DFT results

According to r2SCAN+rVV10, sulvanite-type Cu₃Te₄V has an energy released on O₂ uptake of 6.62 eV per molecule and a first-step O₂ uptake by mass of 3.2 %.

At the r²SCAN level, wurtzite-derived N₂TiZn shows an energy released on O₂ uptake of 6.04 eV per molecule and a first-step O₂ uptake by mass of 34.0 %.